Simulation summary

Calculations on Ag3Bi3ZrSe8 in R-3m with r²SCAN shifted to the HSE06 gap + SOC yield a calculated absorption onset relative to the band gap of 0.64 eV, a photon energy hν at the 10 per micron onset of direct absorption of 1.53 eV, a direct absorption coefficient at 589 nm of 50 per μm and a maximum theoretical PV efficiency for a 0.5-micrometer-thick absorber (direct absorption only) of 12.3 %.